| Compound | Space group | Functional | Result |
|---|---|---|---|
| GeSc₂Te₄ | R-3m | rVV10 | cell volume (hexagonal axes) 632.4 Å³; number of formula units Z 3; volume per atom 30.12 Å³ |
| NaBiHf₂O₆ | R3 | DFT-PBEsol | unit cell volume (hexagonal axes) 399.0 Å³; number of atoms in the cell 30 |
| Co₃(BO₃)(PO₄) | Cm | r2SCAN+U | unit-cell volume 530.4 Å³; number of atoms in the cell 48 |
| HfO2 | P-3m1 | DFT (r2SCAN) | volume of the conventional unit cell (Z = 1) 43.68 Å³; volume per atom 14.56 Å³ |